Computed values

Compound & Space group & Theory & Remark & Result \\
\hline
La3Co2Si4 (lanthanum cobalt silicide) & C2/m & r2SCAN & - & unit-cell volume (Z = 2) 362.9 Å³; volume per atom 20.16 Å³ \\
Ca8PdGe11O32 & C2/m & HSE06 & - & unit-cell volume (Z = 2) 1219 Å³ \\
SrBr2·2H2O & C2/m & r2SCAN+rVV10 & - & unit-cell volume (18 atoms) 327.2 Å³ \\
NaInS2 & R-3m & r2SCAN & - & unit-cell volume (hexagonal axes) 251.9 Å³; number of atoms in the cell 12 \\
Ni2InSb (nickel indium antimonide) & Pmn21 & PBEsol & - & unit-cell volume (8 atoms) 128.3 Å³ \\
ordered Al0.6Ga0.4As & Imm2 & GFN1-xTB (tight binding) & - & unit-cell volume (20 atoms) 451.7 Å³ \\
Cs3AuBr2 & Immm & PBEsol & - & unit-cell volume 553.3 Å³; number of formula units Z 2; volume per atom 46.11 Å³ \\
Zn2Hg2SSe3 & P3m1 & r2SCAN & - & unit-cell volume 201.0 Å³; number of formula units Z 1 \\
FeS (iron sulfide) & P4/nmm & r2SCAN & not the ground state; doubtful: it relaxed to a cell whose proportions differ from the given one's by over 8% & unit-cell volume 67.03 Å³; number of formula units Z 2; volume per atom 16.76 Å³ \\
AuAg2Sn intermetallic & P4/mmm & PBEsol & - & unit-cell volume (Z = 1) 73.00 Å³ \\
Hf2MoSe3Te3 & P3m1 & rev-vdW-DF2 & - & unit-cell volume (9 atoms) 229.1 Å³ \\
Bi16O25 (bismuth oxide) & I-42m & r2SCAN+rVV10 & - & unit-cell volume 1329 Å³; number of atoms in the cell 82 \\
Mn2AlCoC4 (manganese aluminum cobalt carbide) & C2 & MACE-MPA-0 (machine-learned potential) & - & unit-cell volume (Z = 2) 161.6 Å³ \\
Mg2CdS3 & Cc & HSE06 & - & unit-cell volume 565.5 Å³; number of atoms in the cell 24 \\
HgZn3Se4 (mercury zinc selenide) & Cm & PBEsol & - & unit-cell volume 382.0 Å³; number of formula units Z 2 \\
CaZrO3 (calcium zirconium oxide) & R-3c & PBEsol & - & unit-cell volume (hexagonal axes) 389.5 Å³; number of formula units Z 6 \\
TiTaMo4 intermetallic & Cmmm & r2SCAN-L & - & unit-cell volume 194.1 Å³; number of formula units Z 2; volume per atom 16.17 Å³ \\
ZrIrCoAl intermetallic & F-43m & mBEEF & - & unit-cell volume (16 atoms) 238.0 Å³ \\
TlBi2CrO6 & R3 & r2SCAN+U & - & unit-cell volume (hexagonal axes, 30 atoms) 413.1 Å³ \\
Zn3Al24O40 (zinc aluminum oxide) & Cm & r2SCAN & - & unit-cell volume (134 atoms) 1258 Å³; volume per atom 9.390 Å³ \\
BaCrHfO6 (barium chromium hafnium oxide) & P-1 & r2SCAN & - & unit-cell volume (Z = 8) 1014 Å³ \\
Na6Pb3P4S16 & R3m & r2SCAN & - & unit-cell volume (hexagonal axes, Z = 3) 2041 Å³; volume per atom 23.46 Å³ \\
Cs2ZnH4 (cesium zinc hydride) & I4/mmm & WC & - & unit-cell volume 244.9 Å³; number of atoms in the cell 14 \\
Hf4FeCo2 & R-3m & r2SCAN & - & unit-cell volume (hexagonal axes, 21 atoms) 360.4 Å³; volume per atom 17.16 Å³ \\
Cu3Ga intermetallic & Pm-3m & optB88-vdW & - & unit-cell volume 50.63 Å³; number of formula units Z 1 \\
Mg5Pd intermetallic & Pmma & r2SCAN & - & unit-cell volume (Z = 2) 245.0 Å³ \\
rock-salt YSe & - & PBEsol+SOC & - & unit-cell volume 184.2 Å³; number of formula units Z 4 \\
Bi2Te2O7 & C2/m & MACE-MPA-0+D3(BJ) (machine-learned potential) & - & unit-cell volume (22 atoms) 352.2 Å³ \\
DyCo4B4 (dysprosium cobalt boride) & P42/nmc & r2SCAN & - & unit-cell volume 172.3 Å³; number of atoms in the cell 18 \\
Ca3LaCu intermetallic & Cmcm & r2SCAN & - & unit-cell volume (Z = 4) 697.4 Å³ \\
ZnSiP2 & P4/mmm & MACE-MPA-0 (machine-learned potential) & - & unit-cell volume (4 atoms) 61.73 Å³ \\
Hg4MgZnSeTe5 & Cm & r2SCAN & - & unit-cell volume (24 atoms) 787.5 Å³; volume per atom 32.81 Å³ \\